Simulation summary

When orthorhombic Cs2CaSe2 (Ibam, no. 72) is calculated with HSEsol, the theoretical min. direct gap is 3.48 eV, the ρ is 3.79 g/cm^3 and the ΔE vs. competing phases is 54 meV per atom.

When ScPd7Sb2 (I4/mmm) is calculated with DFT (r2SCAN), the density of states at the Fermi level with spin-orbit coupling is 0.29 per eV per atom.

When Mg6AlBi (Amm2) is calculated with DFT (r2SCAN), the plasma frequency ω_p is 5.51 eV, the RMS Fermi velocity is 8.53 ×10⁵ m/s, the bulk resistivity × electron mean free path is 14.6 ×10⁻¹⁶ Ω m², the smallest principal plasma frequency is 5.21 eV, the largest principal value of ω_p is 5.70 eV and the product of bulk resistivity and mean free path (ρ_0λ) along the optimal axis is 13.8 ×10⁻¹⁶ Ω m².

We ran r²SCAN, against HSE06's band edges on phosphorus replacing sulfur in orthorhombic ordered Mg0.5Zn0.5S (Pna21, no. 33) and found that its donor ionization energy is 3.15 eV, its dopant acceptor ionisation energy from the valence-band edge is 1.53 eV and its distance of the deepest charge transition level from the closer band edge is 1.53 eV.

When orthorhombic ordered Rb0.5Na2.5As (Immm, no. 71) (-0.5% biaxial strain in the (010) plane) is calculated with DFT (r2SCAN), the E_strain is 0.233 meV per atom and the mean in-plane stress σ_∥ (positive = tensile) is -0.195 GPa.

We ran DFT (r2SCAN) on orthorhombic YAg2Zn (Cmcm, no. 63) and found that its ρ × λ (worst axis) is 13.7 ×10⁻¹⁶ Ω m².

When hexagonal UOs2 (P63/mmc, no. 194) is calculated with DFT (r2SCAN), the U 6d contribution to N(E_F) in states per eV per U atom is 0.38, the U 5f contribution to N(E_F) in states per eV per U atom is 1.39 and the Os 5d contribution to N(E_F) in states per eV per Os atom is 0.70.

We ran DFT (r2SCAN) on Li3TaO4 (Pmn21) and found that its formation energy per atom is -2.67 eV per atom.

When monoclinic Ti2V2C3 (C2/m, no. 12) is calculated with DFT (r2SCAN) (remark: metallic, and in good metals electrons carry most of the heat), the electronic part of the thermal conductivity at 300 K derived from the electrical resistivity via the W–F law is 38 W/m-K, the Pugh ratio (K/G) is 1.62, the longitudinal acoustic velocity is 8.80 km/s, the shear wave velocity is 5.13 km/s, the mean acoustic wave velocity is 5.69 km/s, the Θ_D is 766 K and the minimal lattice thermal conductivity (k_min) is 2.2 W/m-K.

When monoclinic VO (C2/m, no. 12) is calculated with r²SCAN+DMFT at 600 K with no U on the anions, the photon energy at which an insulator's DMFT absorption coefficient reaches 5 μm⁻¹ is 1.5 eV, the share of incident solar energy absorbed by a 200 nm thin film in DMFT is 63 %, the DMFT absorption coefficient at 633 nm is 8.7 per μm and the reflectance at a wavelength of 633 nm from dynamical mean-field theory is 23 %.

We ran DFT-PBEsol on tetragonal WB (I41/amd, no. 141) (on the lattice of MnB) and found that its compression modulus is 902 GPa.

We ran DFT (LDA) on tetragonal Fe6GaTl (P4/mmm, no. 123) and found that its cell volume per atom is 12.2 Å³ per atom.